DFT results

r2SCAN predicts that rhombohedral BiSb₆As [R3m] has a volume of the conventional unit cell (hexagonal axes, Z = 3) of 749.9 Å³.